Simulation summary

compound	space group	case	method	remark	result
tetragonal NdTeO3Br	P4/nmm	-	r2SCAN+rVV10 shifted to the HSE06 gap	-	ordinary index n_o at 589 nm (E ⊥ c) 3.35; refractive index at 589 nm for light polarized along c 2.53
alpha-Si3N4	-	B_N center, position 2a, x/a = 0, y/b = 0, z/c = 0.29	DD-RSH-CAM	-	emission bandwidth at 300 K for hole capture by a center of charge -1 0.76 eV
tetragonal scandium aluminum silicide (Sc2AlSi2)	P4/mbm	(100) facet, 9.8 Å slab	GGA-PBEsol	doubtful	electronic DOS in a window of about ±0.2 eV centered on the Fermi energy 0.642 states/eV per atom
Sr3Ce2HfP6	C2/m	-	r2SCAN+rVV10	-	electric field gradient V_zz at Hf 1.25 ×10²¹ V/m²; EFG asymmetry parameter η at the Hf site 0.11; magnitude of e²qQ/h at the Hf site 102 MHz; highest nuclear quadrupole resonance frequency of hafnium 21.9 MHz